Simulation summary

formula  space group  system  theory  result
Bi2O2Te0.125Se0.875  I4/mmm  random solid solution  r²SCAN  E_mix 3.1 meV/atom; mixing enthalpy interaction parameter 0.142 eV per shared site; density ρ 9.43 g/cm3; unit-cell volume increase over the Vegard value 0.1 %
Zn0.375Mg0.625Al2O4  Fd-3m  random alloy  r²SCAN  E_mix -0.7 meV/atom; mixing enthalpy interaction parameter -0.022 eV per shared site; density ρ 3.97 g/cm3; unit-cell volume increase over the Vegard value 0.0 %
PdSe0.75S0.25  P42/m  random alloy  r²SCAN  E_mix 7.5 meV/atom; mixing enthalpy interaction parameter 0.080 eV per shared site; density ρ 7.45 g/cm3; unit-cell volume increase over the Vegard value 0.0 %
In2V0.25Ti0.75O5  Pnma  random solid solution  r2SCAN+U  E_mix 0.1 meV/atom; mixing enthalpy interaction parameter 0.002 eV per shared site; net magnetic spin moment μ_spin 0.03 μB/atom; density ρ 6.27 g/cm3; unit-cell volume increase over the Vegard value 0.0 %